Calculated properties

Crystal & Space group & Method & Remark & Result \\
\hline
ordered Sr$_{0.5}$Ca$_{0.5}$P & P$\bar{6}$2m & r²SCAN+rVV10 and r²SCAN & signs depend on the cell's orientation & piezoelectric stress coefficient e$_{11}$ -0.10 C m⁻² \\
Sr$_2$ScGaS$_5$ & Cmc2$_1$ & r²SCAN & signs depend on the cell's orientation & piezoelectric stress coefficient e$_{15}$ 0.15 C m⁻²; piezoelectric stress coefficient e$_{24}$ -0.05 C m⁻²; piezoelectric stress coefficient e$_{31}$ 0.11 C m⁻²; piezoelectric stress coefficient e$_{32}$ 0.25 C m⁻²; piezoelectric stress coefficient e$_{33}$ 0.04 C m⁻² \\
CrP$_2$O$_7$ & P2$_1$ & r²SCAN+U and HSE06 & signs depend on the cell's orientation & piezoelectric stress coefficient e$_{14}$ 0.03 C m⁻²; piezoelectric stress coefficient e$_{16}$ -0.25 C m⁻²; piezoelectric stress coefficient e$_{21}$ 0.10 C m⁻²; piezoelectric stress coefficient e$_{22}$ -0.04 C m⁻²; piezoelectric stress coefficient e$_{23}$ 0.38 C m⁻²; piezoelectric stress coefficient e$_{25}$ 0.08 C m⁻² \\
Tl$_3$NbS$_4$ & I$\bar{4}$3m & r²SCAN+rVV10 and r²SCAN & signs depend on the cell's orientation & piezoelectric stress coefficient e$_{14}$ -0.50 C m⁻² \\
Na$_4$SnO$_3$ & Cc & r²SCAN & signs depend on the cell's orientation & piezoelectric stress coefficient e$_{11}$ -0.27 C m⁻²; piezoelectric stress coefficient e$_{12}$ -0.02 C m⁻²; piezoelectric stress coefficient e$_{13}$ -0.20 C m⁻²; piezoelectric stress coefficient e$_{15}$ 0.16 C m⁻²; piezoelectric stress coefficient e$_{24}$ 0.15 C m⁻²; piezoelectric stress coefficient e$_{26}$ 0.03 C m⁻² \\
MoO$_3$ & Pc & r²SCAN & signs depend on the cell's orientation & piezoelectric stress coefficient e$_{31}$ 1.94 C m⁻²; piezoelectric stress coefficient e$_{32}$ 0.72 C m⁻²; piezoelectric stress coefficient e$_{33}$ -4.26 C m⁻²; piezoelectric stress coefficient e$_{35}$ -0.29 C m⁻² \\
ZrV3O9 & Cc & r²SCAN+U and HSE06 & signs depend on the cell's orientation & piezoelectric stress coefficient e$_{31}$ -0.16 C m⁻²; piezoelectric stress coefficient e$_{32}$ -0.19 C m⁻²; piezoelectric stress coefficient e$_{33}$ 0.01 C m⁻²; piezoelectric stress coefficient e$_{35}$ 0.01 C m⁻² \\
Ni4TiGeO8 & F-43m & r²SCAN+U and HSE06 & signs depend on the cell's orientation & piezoelectric stress coefficient e$_{14}$ 0.02 C m⁻² \\
Bi$_2$CuMnO$_6$ & C2 & r²SCAN+U and HSE06 & signs depend on the cell's orientation & piezoelectric stress coefficient e$_{34}$ -0.96 C m⁻²; piezoelectric stress coefficient e$_{36}$ -0.04 C m⁻² \\
huntite-type YGa$_3$(BO$_3$)$_4$ & - & r²SCAN & signs depend on the cell's orientation & piezoelectric stress coefficient e$_{11}$ 0.94 C m⁻²; piezoelectric stress coefficient e$_{14}$ -0.32 C m⁻² \\
Ga$_3$AsS$_3$ & Cm & r²SCAN & signs depend on the cell's orientation & piezoelectric stress coefficient e$_{31}$ 0.02 C m⁻²; piezoelectric stress coefficient e$_{32}$ 0.15 C m⁻²; piezoelectric stress coefficient e$_{33}$ -0.03 C m⁻²; piezoelectric stress coefficient e$_{35}$ -0.02 C m⁻² \\
SrCaMnGaO$_5$ & C2 & r²SCAN+U and HSE06 & signs depend on the cell's orientation & piezoelectric stress coefficient e$_{14}$ -0.09 C m⁻²; piezoelectric stress coefficient e$_{16}$ -0.27 C m⁻²; piezoelectric stress coefficient e$_{21}$ -0.33 C m⁻²; piezoelectric stress coefficient e$_{22}$ 0.95 C m⁻²; piezoelectric stress coefficient e$_{23}$ -0.11 C m⁻²; piezoelectric stress coefficient e$_{25}$ -0.14 C m⁻² \\
YBO$_2$Te & Cmc2$_1$ & r²SCAN & signs depend on the cell's orientation & piezoelectric stress coefficient e$_{15}$ 0.00 C m⁻²; piezoelectric stress coefficient e$_{24}$ 0.03 C m⁻²; piezoelectric stress coefficient e$_{31}$ 0.03 C m⁻²; piezoelectric stress coefficient e$_{32}$ -0.05 C m⁻²; piezoelectric stress coefficient e$_{33}$ -0.07 C m⁻² \\
DyAl$_3$(BO$_3$)$_4$ & R32 & r²SCAN & signs depend on the cell's orientation & piezoelectric stress coefficient e$_{11}$ 0.95 C m⁻²; piezoelectric stress coefficient e$_{14}$ -0.34 C m⁻² \\
AgB$_2$O$_4$ & I$\bar{4}$2d & r²SCAN and HSE06 & signs depend on the cell's orientation & piezoelectric stress coefficient e$_{14}$ 0.13 C m⁻²; piezoelectric stress coefficient e$_{36}$ 0.16 C m⁻² \\